r²SCAN+rVV10 predicts that ScAl2B6 (#191) has a total magnetic moment of 0.00 μB/formula unit. r²SCAN+D3(BJ) gives Hf2VC (#194) (remark: another spin order may be lower) a total magnetization per formula unit of 1.57 μ_B. r2SCAN meta-GGA predicts that Y2AgCuO4 (#2) has a net magnetic moment of 0.00 μB per formula unit. r2SCAN meta-GGA gives AlAs (#136) a net moment of 0.00 μB/formula unit. r2SCAN meta-GGA predicts that HfMnPd2 (#225) has a net magnetic moment of 4.62 μB/formula unit. r2SCAN meta-GGA predicts that KCoGeO4 (#33) has a total spin moment of 0.00 μB/formula unit. HSE06 hybrid DFT gives Ba2HfSnO6 (Fm-3m) a magnetic moment of 0.00 μB per formula unit. r2SCAN meta-GGA gives La2Ni2Rh (#64) a total spin moment of 0.00 μB/formula unit. r²SCAN+U gives CaFe10O16 (C2221) a magnetic moment of 10.00 μB/formula unit. r2SCAN meta-GGA predicts that LuMgZn2 (#225) has a net moment per formula unit of 0.00 μB. r²SCAN+rVV10 predicts that KNbSe2 (#187) has a total magnetic moment of 0.00 μB per formula unit. optB86b-vdW predicts that Ba2Cu3O4Cl2 (#139) has a total magnetic moment of 0.80 μB per formula unit.